Calculated properties

crystal	symmetry	functional	remark	result
NaFeS2	C2/m	r²SCAN	not the ground state; doubtful	unit-cell volume 304.8 Å³; number of atoms in the cell 16; volume per atom 19.05 Å³
Bi4 Se7 Sn1	P-3m1	LDA	-	unit-cell volume (Z = 1) 323.7 Å³
B2 Ni7 Tm3	P6_3/mmc	GGA-PBE	-	unit-cell volume 310.8 Å³; number of atoms in the cell 24
Fe1 Ni1 Se2	P-4m2	LDA	not the ground state; doubtful	unit-cell volume 66.09 Å³; number of formula units Z 1
Hf1 Ni2 Si2	I4/mmm	r²SCAN	-	unit-cell volume 133.1 Å³; number of formula units Z 2; volume per atom 13.31 Å³
Ca1 O6 Pt3	Cmmm	r²SCAN	-	unit-cell volume (20 atoms) 237.6 Å³
Cs1 F6 Mn1 V1	Imma	r²SCAN	-	unit-cell volume (36 atoms) 594.0 Å³; volume per atom 16.50 Å³
Cl6 Hf1 Na1 Tl1	P-31c	r2SCAN+rVV10	-	unit-cell volume (Z = 2) 530.5 Å³
Cu1 Mg2 S4 Sc1	Amm2	r²SCAN	-	unit-cell volume (Z = 2) 349.9 Å³
Cu1 Ni1	P-6m2	EAM (force field)	-	unit-cell volume 22.95 Å³; number of atoms in the cell 2
Ga1 Ti2	P6_3/mmc	PBE0	-	unit-cell volume (Z = 2) 97.08 Å³; volume per atom 16.18 Å³
ZnSnSb2	I-42d	LDA	-	unit-cell volume 481.0 Å³; number of formula units Z 4
NICl	P-1	r2SCAN+D3(BJ)	-	unit-cell volume 189.8 Å³; number of atoms in the cell 6
Al3 B2 N3 P2	R3m	GGA-PBEsol	-	unit-cell volume (hexagonal axes) 335.7 Å³; number of atoms in the cell 30; volume per atom 11.19 Å³
Al5 N1 P4	I-4	GFN1-xTB (tight binding)	-	unit-cell volume 388.8 Å³; number of atoms in the cell 20; volume per atom 19.44 Å³
Be2Cd2SeTe3	C2	GGA-PBEsol	-	unit-cell volume 413.2 Å³; number of formula units Z 2